Computed values

r2SCAN meta-GGA run on rhombohedral FrFeF6 (R-3, #148) (remark: doubtful) finished: effective mass of electrons = 6.42 m₀
r2SCAN meta-GGA run on SrB2O4 (Pbcn) finished: effective mass of electrons = 0.53 m₀
r2SCAN meta-GGA run on rhombohedral RaCa6O(PO4)4 (R-3m, #166) finished: effective mass of electrons = 0.60 m₀
r2SCAN meta-GGA run on orthorhombic GeRuSe (Pmn21, #31) finished: effective mass of electrons = 0.83 m₀
r²SCAN+rVV10 run on ScCmCl6 (C2) finished: effective mass of electrons = 17.00 m₀
DFT (PBEsol) run on O3-sodium cobalt oxide (R-3m, #166), uniaxial [1-100] strain of +1%, laterally clamped (remark: doubtful) finished: effective mass of electrons = 1.08 m₀
r²SCAN+rVV10 run on C12H12N2Te2 (P-1) finished: effective mass of electrons = 1.60 m₀
r²SCAN+D3(BJ) run on TiSn3S8 (P3m1) (remark: doubtful) finished: effective mass of electrons = 1.13 m₀